With PBEsol, we obtain for Hg2MgSeTe2 (No. 156) a volume of the conventional unit cell (Z = 1) of 190.9 Å³ and a volume per atom of 31.82 Å³.